DFT results

Q: What does DFT (r2SCAN) give for MgBeMn2Te4 in Cm (+3% uniaxial strain along [010])?
A: The mean electron effective mass is 2.10 m_e.

Q: What does r2SCAN+U shifted to the HSE06 gap give for orthorhombic DyCrO3?
A: The refractive index at long wavelengths is 2.10, the electronic permittivity is 4.41, the refractive index at 589 nm is 2.14, the birefringence at long wavelengths is 0.035, the birefringence at 589 nm is 0.038 and the Abbe number is 37.

Q: What does r2SCAN+rVV10 with HSE06 band edges give for AgInS2(110) covered by Mg2NF(101)?
A: The valence offset (film less substrate) is -0.626 eV and the conduction offset (film less substrate) is 1.59 eV.

Task: estimate the r2SCAN+U result for Mn2GaCrO6 in P1.
Answer: electron mass (at 21° from [1−1−1]) 3.9 m_e, electron mass (at 8° from [110]) 4.2 m_e and electron mass (at 15° from [01−1]) 5.9 m_e